We ran r²SCAN on tetragonal Ga2Au5Ca2 [#123] and found that its unscreened Drude plasma frequency ħω_p is 6.01 eV, its unscreened plasma energy (minimum over polarisation directions) is 4.68 eV, its ħω of the lowest plasmon is 11.48 eV, its LSPR quality factor −ε′/ε″ (λ = 633 nm) is 0.99, its solar absorptance α_s (opaque) is 27 % and its T_lum (film thickness 10 nm) is 30 %.
When La2Mg4CoRh [Amm2] is calculated with r²SCAN, the average net Bader charge per La atom is 1.06 e, the average net Bader charge per Mg atom is 0.98 e, the average net Bader charge per Co atom is -2.78 e and the average net Bader charge per Rh atom is -3.26 e.
We ran r²SCAN on trigonal AlAu6Y2 [#164] and found that its closest Au–Al contact distance is 2.55 angstrom and its closest Y–Au contact distance is 3.10 angstrom.
When monoclinic KFeBP2O9H [#14] is calculated with r2SCAN+U, the V_zz(H) is 4.28 ×10²¹ V/m², the η of the EFG at H is 0.07, the H quadrupolar coupling magnitude is 0.296 MHz, the highest nuclear quadrupole resonance frequency of hydrogen is 0.227 MHz, the V_zz(B) is -0.22 ×10²¹ V/m² and the η of the EFG at B is 0.68.
We ran r2SCAN+rVV10 on a Ni3Si(100)/ScPt3(100) junction, fit 3 and found that its W_sep is 4.26 J/m², its shortest interatomic distance across the interface is 2.42 angstrom and its work function of Ni3Si minus that of ScPt3 is 0.336 eV.
When a vanadium-on-Si substitution in a-Si2N2O is calculated with HSE (remark: this method failed its lab check in oxides; a learned potential made the glass), the σ of ε(+1/0) − E_VBM over sites is 0.49 eV, the σ of ε(0/-1) − E_VBM over sites is 0.58 eV and the σ of ε(-1/-2) − E_VBM over sites is 0.69 eV.
We ran r²SCAN on orthorhombic InPdY [#62] and found that its unscreened plasma frequency is 3.51 eV, its rms band velocity at the Fermi level is 4.61 ×10⁵ m/s, its product of electrical resistivity ρ and carrier mean free path λ is 19.9 ×10⁻¹⁶ Ω m², its minimum plasma frequency is 2.80 eV, its Drude plasma energy (maximum over directions) is 3.82 eV and its ρλ product along the best axis is 16.5 ×10⁻¹⁶ Ω m².
We ran GGA-PBEsol on an As-on-Sb substitution (As_Sb) (site 1 of 2) in tetragonal BiSc8Sb5 [#82] (1 in 10) and found that its substitutional energy is -0.6 eV.
We ran Boltzmann equation in the hybrid HSE06 on monoclinic Al2Ca6O [#12] (remark: without scattering by electrons or spins, k-mesh untested; metallic, and in good metals electrons carry most of the heat; the lattice part leaves out scattering by electrons, so may be too high) and found that its ratio of κ_L along the most conductive direction to that along the least conductive at 300 K (Boltzmann transport, HSE06) is 1.28, its min. principal κ_L (300 K, BTE, HSE06) is 1.61 W/m-K and its Tr(κ_ph)/3 at 300 K at the HSE06 level is 1.76 W/m-K.
When cubic IrInBa2O6 [#225] is calculated with r²SCAN, the volume scaling exponent of the magnetic moment is 0.06 and the bulk modulus −V(∂P/∂V) is 159 GPa.
We ran HSE on tetragonal Ag2LaGeSi [#107] (+1.2% biaxial strain in the (001) plane) and found that its wavenumber of the lowest-lying optical phonon at the Brillouin zone centre (negative if imaginary) is 80.29 cm^-1.
We ran r²SCAN on SrZnPF [P4/nmm] and found that its m_e* in the ab plane is 0.19 m_e and its m_e*[001] is 2.2 m_e.